Simulation summary

formula & space group & system & functional & result \\
\hline
YTiNbO6 & P21/c & - & r²SCAN, of the electrons alone, at long wavelengths & optical index n 2.312; linear birefringence 0.164 \\
Li2CaPbO4 & I-42m & - & LAK & harmonic average of the effective mass of holes over crystal directions 3.557 m_0 \\
Na4BrCl3 & No. 221 & biaxial ε_∥ = +1.5%, (001) plane & GGA-PBEsol & calculated lowest direct bandgap 4.663 eV \\
NaAl(CO3)2 & No. 148 & - & HSE & calculated lowest direct bandgap 7.45 eV \\